Simulation summary

ZnGa2GeN4 [I-42m, #121], substitutional lithium impurity at the zinc site, in equilibrium with the competing phases the host would decompose into by r2SCAN with HSE06 band edges (remark: further charges may be stable) => charge-state 0 formation energy (E_F at the VB maximum) 2.27 eV, charge-state -1 formation energy (E_F at the VB maximum) 2.75 eV
ordered In0.5Al0.5Sb [I-42d, #122], indium on the aluminum site, in the growth regime where the defect forms most readily by r2SCAN+rVV10 with HSE06 band edges => charge-state 0 formation energy (E_F at the VB maximum) 0.04 eV
3R-CuRhO2, copper interstitial, in the growth regime where the defect forms most readily by r2SCAN with HSE06 band edges => charge-state +1 formation energy (E_F at the VB maximum) 1.11 eV, charge-state 0 formation energy (E_F at the VB maximum) 3.31 eV
CuMg2GaS4 [I-42m, #121], substitutional zinc impurity at the gallium site, in the growth regime where the defect forms most readily by r2SCAN with HSE06 band edges (remark: further charges may be stable) => charge-state 0 formation energy (E_F at the VB maximum) 0.92 eV, charge-state -1 formation energy (E_F at the VB maximum) 1.63 eV
olivine magnesium orthogermanate, magnesium interstitial, in the growth regime where the defect forms most readily by r2SCAN with HSE06 band edges (remark: further charges may be stable) => charge-state +2 formation energy (E_F at the VB maximum) -3.79 eV, charge-state +1 formation energy (E_F at the VB maximum) 0.63 eV, charge-state 0 formation energy (E_F at the VB maximum) 5.16 eV
LaSiP3 [P21/c], As on P's site, site 4e at 0.32 0.71 0.74, in the growth that favours it most by r2SCAN with HSE06 band edges => charge-state 0 formation energy (E_F at the VB maximum) 0.00 eV
BiInSe3 [R3m, #160], substitutional fluorine impurity at the selenium site, Wyckoff position 3a at (0, 0, 0.82), chemical potentials most favourable to the defect by r2SCAN+rVV10 with HSE06 band edges => charge-state +1 formation energy (E_F at the VB maximum) -0.10 eV, charge-state 0 formation energy (E_F at the VB maximum) 1.12 eV, charge-state -1 formation energy (E_F at the VB maximum) 2.44 eV
orthorhombic barium orthosilicate [Pnma, #62], substitutional chlorine impurity at the oxygen site, 4c site (0.19, 0.25, 0.43), most favorable growth conditions for this defect by r2SCAN with HSE06 band edges (remark: further charges may be stable) => charge-state 0 formation energy (E_F at the VB maximum) 3.89 eV, charge-state -1 formation energy (E_F at the VB maximum) 8.83 eV
Sr2YAg5S6 [C2/m, #12], vacant yttrium site, in the growth regime where the defect forms most readily by r2SCAN with HSE06 band edges (remark: further charges may be stable) => charge-state +1 formation energy (E_F at the VB maximum) 2.01 eV, charge-state 0 formation energy (E_F at the VB maximum) 2.87 eV, charge-state -1 formation energy (E_F at the VB maximum) 2.94 eV, charge-state -3 formation energy (E_F at the VB maximum) 4.06 eV
T-yttrium tantalate [I41/a, #88], yttrium interstitial, in the growth regime where the defect forms most readily by r2SCAN with HSE06 band edges (remark: further charges may be stable) => charge-state +3 formation energy (E_F at the VB maximum) -5.76 eV, charge-state +2 formation energy (E_F at the VB maximum) -1.77 eV
SrMg3TiN4 [I41/a, #88], substitutional aluminum impurity at the magnesium site, 16f site at (0.02, 0.41, 0.06), most favorable growth conditions for the defect by r2SCAN with HSE06 band edges => charge-state +1 formation energy (E_F at the VB maximum) -2.13 eV, charge-state 0 formation energy (E_F at the VB maximum) 1.05 eV, charge-state -1 formation energy (E_F at the VB maximum) 4.55 eV
Cs3LiTi7O16 [P1, #1], vacant oxygen site, Wyckoff position 1a at (0.15, 0.44, 0.23), chemical potentials most favourable to the defect by r2SCAN with HSE06 band edges (remark: further charges may be stable) => charge-state +2 formation energy (E_F at the VB maximum) -6.44 eV, charge-state +1 formation energy (E_F at the VB maximum) -2.90 eV
ordered CdGe0.5Si0.5P2 [I-4, #82], vacant germanium site, in the growth regime where the defect forms most readily by r2SCAN with HSE06 band edges => charge-state -4 formation energy (E_F at the VB maximum) 8.82 eV
cubic boron nitride, hydrogen interstitial, in the growth regime where the defect forms most readily by r2SCAN with HSE06 band edges => charge-state +1 formation energy (E_F at the VB maximum) 2.02 eV, charge-state 0 formation energy (E_F at the VB maximum) 6.18 eV, charge-state -1 formation energy (E_F at the VB maximum) 10.08 eV
Pt2SnS6 [C2/m, #12], vacant sulfur site, 4i, frac. coords. 0.33 0 0.9, growth conditions minimizing the defect's E_form by r2SCAN+rVV10 with HSE06 band edges (remark: further charges may be stable) => charge-state +2 formation energy (E_F at the VB maximum) 0.97 eV, charge-state +1 formation energy (E_F at the VB maximum) 1.11 eV, charge-state 0 formation energy (E_F at the VB maximum) 2.29 eV, charge-state -1 formation energy (E_F at the VB maximum) 3.94 eV, charge-state -2 formation energy (E_F at the VB maximum) 5.91 eV
NaSn2(PO4)3 [R-3c, #167], substitutional nitrogen impurity at the oxygen site, 36f site at (0.02, 0.21, 0.19), most favorable growth conditions for the defect by r2SCAN with HSE06 band edges => charge-state +1 formation energy (E_F at the VB maximum) 1.64 eV, charge-state 0 formation energy (E_F at the VB maximum) 2.78 eV, charge-state -1 formation energy (E_F at the VB maximum) 5.49 eV